Calculated properties

compound  space group  case  functional  remark  result
C₈H₁₄Cl₂N₂O₂Pd  P1̄  -  r²SCAN+rVV10  -  C 2p PDOS per atom integrated over occupied states 2.7; centroid of the occupied C 2p PDOS (E_VBM = 0) -5.64 eV; O 2p PDOS per atom integrated over occupied states 4.4; centroid of the occupied O 2p PDOS (E_VBM = 0) -5.39 eV; Cl 3p PDOS per atom integrated over occupied states 5.5; centroid of the occupied Cl 3p PDOS (E_VBM = 0) -1.79 eV
La₅Ir₂  C2/c  isolated Sn solute atom  r²SCAN  it replaces Ir  heat of solution ΔH_sol at the solubility limit 0.78 eV; relaxation volume ΔV_rel 15.8 Å³ per solute atom
Rb₄BeH₆  Cm  -  r²SCAN shifted to the HSE06 gap  -  principal refractive index at 589 nm (axis inclined 13° to c) 1.63; refractive index along the b axis at 589 nm 1.64; RI at 589 nm (vibration direction 16° from a) 1.65
Ca₄BiSbS  I4mm  hole-type charge carriers  HSE06 with spin–orbit coupling  -  maximum power factor per unit relaxation time (PF/τ) at room temperature 3.2 ×10¹⁰ W/(m K² s); maximum power factor per unit relaxation time (PF/τ) at 600 K 9.7 ×10¹⁰ W/(m K² s); maximum power factor per unit relaxation time (PF/τ) at 900 K 17 ×10¹⁰ W/(m K² s)
V₂WMo₂  R3̄m  -  SevenNet-l3i5 (machine-learned potential)  -  K0 256 GPa
Sr₂La₄Sb₃N₂  I4/mmm  -  r²SCAN+rVV10  -  volume-normalized absorption cross section of a small nanosphere in water (400–700 nm) 7.2 μm²/μm³; volume-normalized absorption cross section of a small nanosphere in water (700–1350 nm) 2.7 μm²/μm³
Er2Ni3Si5  Ibam  -  r²SCAN  -  K0 148 GPa
a-Si₁₇C₄₅N₂₃H₁₅ (ρ = 3.127 g/cm³)  -  -  r²SCAN+rVV10  a learned potential made the glass  Young's modulus 377.154 GPa; average coordination number Z 3.641; mean bond distance 1.618 Å; energy of formation -0.054 eV/atom; pressure 19.437 GPa
AgGa3As2Se2  P-4m2  Sr on Ag's site  HSE  -  (0/+) charge transition level above the VBM 0.94 eV; (0/+) charge transition level below the CBM 0.00 eV
RbLiOsCl6  P312  -  r²SCAN+rVV10  -  effective density of states in the valence band at room temperature 2.7e+20 cm^-3; energy offset ΔE to the next same-spin valence band 1.81 eV; depth of the opposite-spin valence-band top below the VBM 0.51 eV
C₁₆H₁₆Cl₂GaNO₃  P1̄  -  r²SCAN+rVV10  -  formation energy relative to the convex hull 261 meV atom⁻¹; E_coh per atom 4.83 eV/atom; density 1.73 g/cm³
Al₂Te₅  C2/m  iodine incorporated on the tellurium sublattice, most favourable growth environment for this defect, position 4i, (x, y, z) = (0.41, 0, 0.12)  r²SCAN+rVV10 with HSE06 band edges  further charges may be stable  defect formation enthalpy with the Fermi energy at midgap 0.98 eV